DFT results

crystal  symmetry  functional  average QTAIM charge of Cs [e]  average QTAIM charge of Y [e]  average QTAIM charge of Se [e]
CsYSe₄  P4/nbm  r2SCAN+rVV10  0.79  1.93  -0.68